{"compound": "B2Se4Sn", "space_group": "I422, No. 97", "method": "GGA-PBEsol", "unit cell volume (Z = 2) [Å³]": 291.3}
{"compound": "Ge2HfO6Zr", "space_group": "Pm, No. 6", "method": "MACE-MPA-0 (machine-learned potential)", "unit cell volume [Å³]": 148.5, "number of formula units Z": 1}
{"compound": "magnesium zinc oxide (MgZnO2)", "space_group": "P4/mmm, No. 123", "method": "GGA-PBEsol", "unit cell volume [Å³]": 38.17, "number of formula units Z": 1}
{"compound": "CdGe2Cl6", "space_group": "C2/m", "method": "SCAN+rVV10", "unit cell volume [Å³]": 445.9, "number of atoms in the cell": 18, "volume per atom [Å³]": 24.77}
{"compound": "cerium antimonide (Ce4Sb3)", "space_group": "I-43d, No. 220", "method": "r²SCAN", "unit cell volume [Å³]": 893.8, "number of formula units Z": 4}
{"compound": "hafnium titanium selenide (HfTiSe6)", "space_group": "Pm, No. 6", "method": "rVV10", "unit cell volume (8 atoms) [Å³]": 184.9}
{"compound": "L12 ZrRh3", "space_group": "Pm-3m", "method": "DFT-LDA", "unit cell volume [Å³]": 58.40, "number of atoms in the cell": 4}
{"compound": "hafnium zirconium nitride (Hf3Zr3N8)", "space_group": "R3, No. 146", "method": "r2SCAN+rVV10", "unit cell volume (hexagonal axes) [Å³]": 455.3, "number of formula units Z": 3}